DFT results

Compound	Symmetry	Method	Remark	Result
YNbO4	Cmmm	PBEsol	-	volume of the conventional unit cell 156.9 Å³; number of atoms in the cell 12; volume per atom 13.08 Å³
barium tellurate (BaTeO₄)	I4₁/a	PBE	-	volume of the conventional unit cell (Z = 4) 424.4 Å³; volume per atom 17.68 Å³
UAuSb₂	P4/nmm	HSE06	not the ground state	volume of the conventional unit cell (8 atoms) 198.5 Å³
Sc₂Ni₂Hg	Cmmm	r2SCAN	-	volume of the conventional unit cell (10 atoms) 170.2 Å³
Au₂CdGeSe₂Te₂	Fmm2	PET-OMAD-S (machine-learned potential)	-	volume of the conventional unit cell (32 atoms) 903.2 Å³; volume per atom 28.22 Å³
WZrMo₂S₈	P6̄m2	r2SCAN+D3(BJ)	-	volume of the conventional unit cell 227.0 Å³; number of formula units Z 1
Gd₃Sc₃TeO₁₂	R3	MACE-MPA-0 (machine-learned potential)	-	volume of the conventional unit cell (hexagonal axes) 747.3 Å³; number of formula units Z 3
In₁₀PN	P2/m	r2SCAN	-	volume of the conventional unit cell (12 atoms) 286.4 Å³
CaPaPt₄	I4mm	r2SCAN	-	volume of the conventional unit cell 232.7 Å³; number of formula units Z 2
SnSi₅	R32	PBEsol	-	volume of the conventional unit cell (hexagonal axes) 790.8 Å³; number of formula units Z 6; volume per atom 21.97 Å³
HfTiC	Pmn2₁	r2SCAN	-	volume of the conventional unit cell 88.51 Å³; number of formula units Z 2
Sc₃Ag₂RhGe₃	Amm2	HSE06	-	volume of the conventional unit cell 319.9 Å³; number of atoms in the cell 18
CdPbSnSe₂Te	Imm2	PBEsol	doubtful: it relaxed to a cell whose proportions differ from the given one's by over 8%	volume of the conventional unit cell 328.0 Å³; number of formula units Z 2
BaAl₂Cd₂	I4/mmm	PBEsol	-	volume of the conventional unit cell (10 atoms) 248.9 Å³
NaCl-type strontium oxide	-	revPBE	-	volume of the conventional unit cell (Z = 4) 143.9 Å³
PbMg7Zn16S24	Pm	r2SCANh	-	volume of the conventional unit cell (Z = 1) 1007 Å³
Al4PAs3	P3m1	r2SCAN	-	volume of the conventional unit cell 178.3 Å³; number of atoms in the cell 8; volume per atom 22.28 Å³
LaScPt₂Al	I4̄m2	r2SCAN	-	volume of the conventional unit cell (Z = 2) 211.6 Å³
CsGaNpBr₆	P312	r2SCAN+rVV10	-	volume of the conventional unit cell (9 atoms) 369.1 Å³
ScAu₂Sb	I4/mmm	PET-MAD-S 1.6 (machine-learned potential)	-	volume of the conventional unit cell 157.9 Å³; number of formula units Z 2
B₃N₂Sb	P6₃/mmc	rVV10	-	volume of the conventional unit cell (12 atoms) 172.9 Å³
Na3Ca2EuBiSb2	Amm2	r2SCAN+rVV10	-	volume of the conventional unit cell 530.3 Å³; number of atoms in the cell 18
ordered TiIn₀.₅Al₀.₅	P4/mmm	r2SCAN	-	volume of the conventional unit cell 70.02 Å³; number of atoms in the cell 4
Ni₇Cu₂	P3̄1m	SevenNet-l3i5 (machine-learned potential)	-	volume of the conventional unit cell 98.92 Å³; number of formula units Z 1; volume per atom 10.99 Å³
tin(II) chloride fluoride (SnClF)	Pnma	r2SCAN+rVV10	-	volume of the conventional unit cell (12 atoms) 276.2 Å³
LaGaAl	P-6m2	WC	-	volume of the conventional unit cell (Z = 1) 71.93 Å³
GeSiO4	F222	r2SCAN	-	volume of the conventional unit cell 228.8 Å³; number of atoms in the cell 24
BeCdGe₂As₄	I4̄	PET-OMAD-S (machine-learned potential)	-	volume of the conventional unit cell 355.3 Å³; number of formula units Z 2
CuAl₂SbSe₂	I4̄m2	PET-OMAD-S (machine-learned potential)	-	volume of the conventional unit cell 284.5 Å³; number of atoms in the cell 12
AlScGa₆N₈	C2/m	PET-OMat-S (machine-learned potential)	-	volume of the conventional unit cell 315.7 Å³; number of atoms in the cell 32
WMo6	R-3	MACE-MPA-0 (machine-learned potential)	-	volume of the conventional unit cell (hexagonal axes) 330.0 Å³; number of formula units Z 3
SbB₅N₆	P3m1	r2SCAN+D3(BJ)	-	volume of the conventional unit cell (12 atoms) 130.0 Å³; volume per atom 10.83 Å³